formula; symmetry; system; functional; result
MnO5V2; Cmcm; T = 600 K; r²SCAN+U; "lattice thermal conductivity within one 100 nm grain (a) 3.7 W/(m K); lattice thermal conductivity within one 100 nm grain (b) 3.6 W/(m K); lattice thermal conductivity within one 100 nm grain (c) 3.8 W/(m K)"
As3OSr3Ta; Pnma; T = 300 K; r²SCAN+rVV10; "lattice thermal conductivity within one 100 nm grain (a) 2.8 W/(m K); lattice thermal conductivity within one 100 nm grain (b) 2.6 W/(m K); lattice thermal conductivity within one 100 nm grain (c) 1.3 W/(m K)"
Ga4MnSe8Zn; C2; T = 600 K; r²SCAN+rVV10; "lattice thermal conductivity within one 100 nm grain (a) 1.8 W/(m K); lattice thermal conductivity within one 100 nm grain (b) 2.4 W/(m K); lattice thermal conductivity within one 100 nm grain (c) 1.7 W/(m K)"
Al2FeO4; I41/amd; T = 300 K; r²SCAN+U; "lattice thermal conductivity within one 100 nm grain (a) 9.6 W/(m K); lattice thermal conductivity within one 100 nm grain (b) 9.6 W/(m K); lattice thermal conductivity within one 100 nm grain (c) 7.8 W/(m K)"
Ca2AgCuF8; P-1; at 300 K; r²SCAN; "lattice thermal conductivity within one 100 nm grain (a) 2.3 W/(m K); lattice thermal conductivity within one 100 nm grain (b) 2.3 W/(m K); lattice thermal conductivity within one 100 nm grain (c) 2.2 W/(m K)"
SmMn(SeO3)2Cl; P-1; at 300 K; r²SCAN+U; "lattice thermal conductivity within one 100 nm grain (a) 1.4 W/(m K); lattice thermal conductivity within one 100 nm grain (b) 1.2 W/(m K); lattice thermal conductivity within one 100 nm grain (c) 1.3 W/(m K)"
RbC4O2N2H3S; C2/m; T = 300 K; r²SCAN; lattice thermal conductivity within one 100 nm grain (a) 0.51 W/(m K)
HoMnO3; Pnma; T = 600 K; r²SCAN+U; "lattice thermal conductivity within one 100 nm grain (a) 2.1 W/(m K); lattice thermal conductivity within one 100 nm grain (b) 2.9 W/(m K); lattice thermal conductivity within one 100 nm grain (c) 2.4 W/(m K)"
O4PbRa2; I4/mmm; T = 300 K; r²SCAN; "lattice thermal conductivity within one 100 nm grain (a) 2.1 W/(m K); lattice thermal conductivity within one 100 nm grain (b) 2.1 W/(m K); lattice thermal conductivity within one 100 nm grain (c) 1.6 W/(m K)"
BaFeO10Si4; P21212; T = 300 K; r²SCAN+U; "lattice thermal conductivity within one 100 nm grain (b) 1.8 W/(m K); lattice thermal conductivity within one 100 nm grain (c) 0.67 W/(m K)"
GaInS3; Cmc21; T = 300 K; r²SCAN+rVV10; "lattice thermal conductivity within one 100 nm grain (a) 4.6 W/(m K); lattice thermal conductivity within one 100 nm grain (b) 0.58 W/(m K); lattice thermal conductivity within one 100 nm grain (c) 3.2 W/(m K)"
B5BaF3O7; Cmc21; T = 300 K; r²SCAN; "lattice thermal conductivity within one 100 nm grain (a) 1.2 W/(m K); lattice thermal conductivity within one 100 nm grain (b) 0.52 W/(m K); lattice thermal conductivity within one 100 nm grain (c) 1.5 W/(m K)"
MgSiO3; Pbcn; at 600 K; r²SCAN; "lattice thermal conductivity within one 100 nm grain (a) 2.1 W/(m K); lattice thermal conductivity within one 100 nm grain (b) 2.1 W/(m K); lattice thermal conductivity within one 100 nm grain (c) 4.7 W/(m K)"
MgHgSe2; Pmn21; at 300 K; r²SCAN+rVV10; "lattice thermal conductivity within one 100 nm grain (a) 1.3 W/(m K); lattice thermal conductivity within one 100 nm grain (b) 0.44 W/(m K); lattice thermal conductivity within one 100 nm grain (c) 1.1 W/(m K)"
Sr2PbZrO6; P21/c; at 600 K; r²SCAN; "lattice thermal conductivity within one 100 nm grain (a) 1.9 W/(m K); lattice thermal conductivity within one 100 nm grain (b) 1.8 W/(m K); lattice thermal conductivity within one 100 nm grain (c) 1.9 W/(m K)"
T′-CuO4Pr2; -; T = 600 K; r²SCAN; "lattice thermal conductivity within one 100 nm grain (a) 3.7 W/(m K); lattice thermal conductivity within one 100 nm grain (b) 3.7 W/(m K); lattice thermal conductivity within one 100 nm grain (c) 1.8 W/(m K)"
pseudolyonsite (Cu3O8V2); -; T = 300 K; r²SCAN; "lattice thermal conductivity within one 100 nm grain (a) 4.5 W/(m K); lattice thermal conductivity within one 100 nm grain (b) 4.9 W/(m K); lattice thermal conductivity within one 100 nm grain (c) 2.7 W/(m K)"
MgIn2(BO3)2; P-1; at 600 K; r²SCAN; "lattice thermal conductivity within one 100 nm grain (a) 2.6 W/(m K); lattice thermal conductivity within one 100 nm grain (b) 1.7 W/(m K); lattice thermal conductivity within one 100 nm grain (c) 1.2 W/(m K)"
Ba4In2Te2Se5; P4/mbm; at 600 K; r²SCAN+rVV10; "lattice thermal conductivity within one 100 nm grain (a) 0.49 W/(m K); lattice thermal conductivity within one 100 nm grain (b) 0.49 W/(m K); lattice thermal conductivity within one 100 nm grain (c) 0.48 W/(m K)"
BeF6KY; P21/m; T = 300 K; r²SCAN; lattice thermal conductivity within one 100 nm grain (a) 1.1 W/(m K)
Cl9Rb3Ru2; P63/mmc; T = 300 K; r²SCAN+rVV10; "lattice thermal conductivity within one 100 nm grain (a) 0.55 W/(m K); lattice thermal conductivity within one 100 nm grain (b) 0.55 W/(m K); lattice thermal conductivity within one 100 nm grain (c) 0.60 W/(m K)"
AgBaErSe3; Cmcm; T = 300 K; r²SCAN+rVV10; "lattice thermal conductivity within one 100 nm grain (a) 1.8 W/(m K); lattice thermal conductivity within one 100 nm grain (b) 0.85 W/(m K); lattice thermal conductivity within one 100 nm grain (c) 1.2 W/(m K)"
NiO6PdY2; P21/c; T = 300 K; r²SCAN+U; "lattice thermal conductivity within one 100 nm grain (a) 3.7 W/(m K); lattice thermal conductivity within one 100 nm grain (b) 4.2 W/(m K); lattice thermal conductivity within one 100 nm grain (c) 3.6 W/(m K)"
BiCa2OSbSr2; I4mm; T = 600 K; r²SCAN+rVV10; "lattice thermal conductivity within one 100 nm grain (a) 1.6 W/(m K); lattice thermal conductivity within one 100 nm grain (b) 1.6 W/(m K); lattice thermal conductivity within one 100 nm grain (c) 0.49 W/(m K)"
Li8O6Pu; R-3; T = 300 K; r²SCAN; "lattice thermal conductivity within one 100 nm grain (a) 2.6 W/(m K); lattice thermal conductivity within one 100 nm grain (b) 2.6 W/(m K); lattice thermal conductivity within one 100 nm grain (c) 2.7 W/(m K)"
gamma-MnO(OH); P21/c; at 300 K; r²SCAN+U; "lattice thermal conductivity within one 100 nm grain (a) 12 W/(m K); lattice thermal conductivity within one 100 nm grain (b) 5.7 W/(m K); lattice thermal conductivity within one 100 nm grain (c) 12 W/(m K)"
As4Ba4Hf; P42/nmc; T = 300 K; r²SCAN+rVV10; "lattice thermal conductivity within one 100 nm grain (a) 0.91 W/(m K); lattice thermal conductivity within one 100 nm grain (b) 0.91 W/(m K); lattice thermal conductivity within one 100 nm grain (c) 0.88 W/(m K)"
O13Sc2Te5; P-1; T = 600 K; r²SCAN+rVV10; "lattice thermal conductivity within one 100 nm grain (a) 1.5 W/(m K); lattice thermal conductivity within one 100 nm grain (b) 1.1 W/(m K); lattice thermal conductivity within one 100 nm grain (c) 1.1 W/(m K)"
As2Ca2Mg; Cmc21; T = 600 K; r²SCAN+rVV10; "lattice thermal conductivity within one 100 nm grain (a) 1.7 W/(m K); lattice thermal conductivity within one 100 nm grain (b) 1.0 W/(m K); lattice thermal conductivity within one 100 nm grain (c) 1.3 W/(m K)"
clinocervantite (O2Sb); -; T = 300 K; r²SCAN; "lattice thermal conductivity within one 100 nm grain (a) 6.6 W/(m K); lattice thermal conductivity within one 100 nm grain (b) 4.7 W/(m K); lattice thermal conductivity within one 100 nm grain (c) 6.9 W/(m K)"
AuIn3O6; P-1; T = 300 K; r²SCAN; "lattice thermal conductivity within one 100 nm grain (a) 5.2 W/(m K); lattice thermal conductivity within one 100 nm grain (b) 5.2 W/(m K); lattice thermal conductivity within one 100 nm grain (c) 4.0 W/(m K)"
Al2MgSe2Te2; P1; T = 600 K; r²SCAN+rVV10; "lattice thermal conductivity within one 100 nm grain (a) 1.7 W/(m K); lattice thermal conductivity within one 100 nm grain (b) 1.8 W/(m K); lattice thermal conductivity within one 100 nm grain (c) 2.3 W/(m K)"